Calculated properties

compound; space group; case; theory; remark; result
orthorhombic BiSeI; Pnma; -; r2SCAN+rVV10; -; "phonon cut-off frequency ν_max 194 cm⁻¹; highest long-wavelength LO phonon frequency ωLO 194 cm⁻¹; average phonon wavenumber 96 cm⁻¹; Debye characteristic temperature from the first moment of the phonon spectrum 184 K; width of the widest forbidden frequency range between phonon bands 17 cm⁻¹; ZPVE 17.8 meV per atom"
cubic PbTi2NbO6; Fm-3m; under an applied pressure of 8 GPa; optB86b-vdW; doubtful: a missing or small moment may come from starting with too little spin, or none; "near-Fermi-level density of states (DOS, window half-width ≈ 0.2 eV) 0.645 states/eV per atom; maximum spin magnetic moment on a single atom 0.000 μB"
orthorhombic Ca2AgAu; Amm2; -; r²SCAN; -; "ħω_p (intraband, unscreened) 4.76 eV; minimum unscreened plasma energy over polarizations 4.11 eV; lowest bulk plasmon energy 8.15 eV; −ε1/ε2 at 633 nm 0.50; fraction of incident sunlight absorbed by an opaque specimen 33 %; luminous transmittance T_lum for a 10 nm thin film 41 %"
orthorhombic MgTa2O6; Pbcn; T = 600 K; r²SCAN; -; "κph 3.4 W/m·K; monoisotopic lattice thermal conductivity 3.5 W/m·K; phonon thermal conductivity for a grain size of 100 nm 2.8 W/m·K; phonon thermal diffusivity Dph 1.0 mm²/s; CV per unit volume 3.33 MJ/(m³ K); heat-capacity-weighted anharmonic phonon linewidth as a percentage of frequency 3.3"
tetragonal CaBi3O4Br3; I4mm; -; r2SCAN + spin-orbit coupling; -; "spin splitting of the valence band 73 meV; energy separation of the spin-split conduction bands 0.00 meV; coefficient α of the linear-in-k spin splitting in the conduction band 0.18 eV Å"
monoclinic PdRh2Te6; C2/m; -; r2SCAN+rVV10; metallic, and in good metals electrons carry most of the heat; "B/G 2.42; vl 3.93 km s⁻¹; transverse sound velocity 2.03 km s⁻¹; average acoustic velocity 2.27 km s⁻¹; TD 233 K; κph,min 0.53 W/m·K"
Rb2KInH6; Fm-3m; -; r²SCAN; -; "4p orbital population per Rb atom (occupied states) 6.0; occupied Rb 4p band centre relative to the VBM -10.95 eV; 3p orbital population per K atom (occupied states) 6.0; occupied K 3p band centre relative to the VBM -13.22 eV; 5s orbital population per In atom (occupied states) 0.9; occupied In 5s band centre relative to the VBM -5.82 eV"
orthorhombic La8S11; Cmcm; -; r2SCAN+rVV10; -; volume per atom 27 Å3/atom
orthorhombic TiFe4Ga3; Pmmm; -; r²SCAN; -; "4p orbital population per Ga atom (occupied states) 2.6; centre of gravity of the occupied Ga 4p states with respect to the Fermi energy -4.08 eV"
orthorhombic Rb5GeP3; Pnma; (101) face, terminated by RbP over 2 Rb; r2SCAN+rVV10; -; calculated energy gap at the surface 0.73 eV
tetragonal Ga4AlN4As; I-4m2; -; PBEsol; -; elastic Debye temperature θD 497.4 K
hexagonal Ti (10-10)/hexagonal BeO (11-20) junction; -; -; r2SCAN+rVV10; this method failed a lab check: work of separation; work per unit area to separate the interface into two free surfaces 1.46 J/m^2
Bi6Ti3TeO18; P1; Sn on Bi's site, site 1a at 0 0 0; HSE06; -; "(1+/1−) defect level above the top of the valence band 2.10 eV; (1+/1−) defect level below the bottom of the conduction band 1.64 eV"
orthorhombic BeZn4SeTe4; Imm2; -1.5% (001) biaxial strain; r²SCAN; -; "E(ε) − E(0) 2.906 meV per atom; ⟨σ∥⟩ (tension positive) -1.214 GPa"
GdScSb; P4/nmm; -; r2SCAN+rVV10; -; number of interstitial electrons per formula unit 0.05
HgVO3; P-1; at 300 K; r2SCAN+rVV10; -; "cutoff frequency for 50% of the phonon heat transport 83 cm⁻¹; cutoff frequency for 90% of the phonon heat transport 494 cm⁻¹"